HfIr2Zn [No. 123] was studied in PBEsol, where its lowest zone-centre optic mode frequency (negative when imaginary) equals 121.6 cm-1, its ρ_ph(300 K) in the ab plane equals 11.04 μΩ cm, its ρ_ph(300 K) along c equals 7.162 μΩ cm, its electron-phonon interaction constant lambda equals 0.111 and its mean free path l_e of conduction electrons at 300 K equals 28.38 nm.

Within HSE06, LaCuGa2 [R-3m] (on the lattice of LaAuGa2) is found to have a lowest zone-centre optic mode frequency (negative when imaginary) of 85.08 cm-1.

MgCd2Zn2S5 [Imm2] (+1% biaxial strain in the (001) plane) was studied in PBEsol, where its lowest zone-centre optic mode frequency (negative when imaginary) equals 44.23 cm-1.

Within rVV10, tetragonal CHN [No. 107] is found to have a lowest zone-centre optic mode frequency (negative when imaginary) of 215.5 cm-1.

SrCa2Al [P4mm] was studied in PET-OMAD-S (machine-learned potential), where its lowest zone-centre optic mode frequency (negative when imaginary) equals 85.81 cm-1.

Within r2SCAN+D3(BJ), GaInTe3 [No. 36] (ε_[100] = +3%, uniaxial) is found to have a lowest zone-centre optic mode frequency (negative when imaginary) of 24.64 cm-1.

Within PBEsol, antifluorite magnesium silicide (ε_biax = +2% in the (111) plane, all other strains zero) is found to have a lowest zone-centre optic mode frequency (negative when imaginary) of 245.9 cm-1.

Within MACE-MPA-0 (machine-learned potential), Sr2Pd [Fm-3m] is found to have a lowest zone-centre optic mode frequency (negative when imaginary) of 92.10 cm-1.

solid hydrogen peroxide (HO) (ε_biax = +0.8% in the (110) plane) was studied in rVV10, where its lowest zone-centre optic mode frequency (negative when imaginary) equals 98.36 cm-1.

Fe4Ir [No. 87] (ε_[110] = +3%, uniaxial) was studied in PBEsol, where its lowest zone-centre optic mode frequency (negative when imaginary) equals 161.9 cm-1.

CaSnSSe [Pmm2] was studied in PET-OMAD-S (machine-learned potential), where its lowest zone-centre optic mode frequency (negative when imaginary) equals 32.95 cm-1.

Within r2SCAN, MoP2 [C2/m] (+3% biaxial strain in the (001) plane) is found to have a lowest zone-centre optic mode frequency (negative when imaginary) of 170.6 cm-1.

Ag3LiPd2Y6 [No. 107] was studied in PBEsol, where its lowest zone-centre optic mode frequency (negative when imaginary) equals 39.84 cm-1.

Within r2SCAN, potassium hexachloroplumbate [No. 164] is found to have a lowest zone-centre optic mode frequency (negative when imaginary) of -49.38 cm-1.

Within r2SCAN, MgOSc2 [No. 166] is found to have a lowest zone-centre optic mode frequency (negative when imaginary) of 132.7 cm-1, a ρ_ph(300 K) in the ab plane of 45.61 μΩ cm, a ρ_ph(300 K) along c of 59.23 μΩ cm, an electron-phonon interaction constant lambda of 0.425 and a mean free path l_e of conduction electrons at 300 K of 4.584 nm.

Within PBEsol, hexagonal FeGe [P6/mmm] (-3.6% uniaxial strain along [1-100]) is found to have a lowest zone-centre optic mode frequency (negative when imaginary) of 127.6 cm-1.

C5Mo2W2Zr [No. 156] was studied in PBEsol, where its lowest zone-centre optic mode frequency (negative when imaginary) equals 84.46 cm-1, its ρ_ph(300 K) in the ab plane equals 18.71 μΩ cm, its ρ_ph(300 K) along c equals 66.55 μΩ cm, its electron-phonon interaction constant lambda equals 0.426 and its mean free path l_e of conduction electrons at 300 K equals 8.118 nm.

Mg4OTe3 [No. 215] was studied in HSE06, where its lowest zone-centre optic mode frequency (negative when imaginary) equals 57.95 cm-1.

Within PET-OMat-S (machine-learned potential), SrPd2As2 [I4/mmm] (on the lattice of SrCo2As2) is found to have a lowest zone-centre optic mode frequency (negative when imaginary) of 58.18 cm-1.

mercury(II) oxide [No. 154] was studied in rVV10, where its lowest zone-centre optic mode frequency (negative when imaginary) equals 37.30 cm-1.

Within PBEsol, BaGaPt [No. 194] is found to have a lowest zone-centre optic mode frequency (negative when imaginary) of 45.68 cm-1, a ρ_ph(300 K) in the ab plane of 27.84 μΩ cm, a ρ_ph(300 K) along c of 45.84 μΩ cm, an electron-phonon interaction constant lambda of 0.536 and a mean free path l_e of conduction electrons at 300 K of 4.979 nm.

Within PBEsol, CsAlF4 [P4/mmm] is found to have a lowest zone-centre optic mode frequency (negative when imaginary) of 80.15 cm-1.

CdZn2SSe2 [Cm] was studied in PBEsol, where its lowest zone-centre optic mode frequency (negative when imaginary) equals 51.12 cm-1.

EuMn2P2 [No. 164] was studied in HSE06 (remark: doubtful), where its lowest zone-centre optic mode frequency (negative when imaginary) equals 96.80 cm-1.